| Formula | Space group | Functional | Result |
|---|---|---|---|
| Mn₃RhAl₄ | P2/m | r²SCAN | energy above hull 44 meV/atom; cohesive energy 4.18 eV/atom; states at Fermi level 0.49 per eV per atom; unenhanced Sommerfeld coefficient 9.28 mJ/(mol K²); density 5.71 g/cm³ |
| Ti₂Cu₂GeSiAs₂ | P-4m2 | r²SCAN | energy above hull 75 meV/atom; cohesive energy 4.41 eV/atom; states at Fermi level 0.22 per eV per atom; unenhanced Sommerfeld coefficient 4.24 mJ/(mol K²); density 6.62 g/cm³ |
| Ni2Cu5Zn5 | C2/m | r²SCAN | energy above hull 35 meV/atom; cohesive energy 3.12 eV/atom; states at Fermi level 0.39 per eV per atom; unenhanced Sommerfeld coefficient 10.9 mJ/(mol K²); density 8.77 g/cm³ |
| Zr₄Au₃ | I4/mmm | r²SCAN | energy above hull 21 meV/atom; cohesive energy 5.23 eV/atom; states at Fermi level 0.45 per eV per atom; unenhanced Sommerfeld coefficient 7.35 mJ/(mol K²); density 11.08 g/cm³; formation energy with spin-orbit coupling -0.537 eV/atom |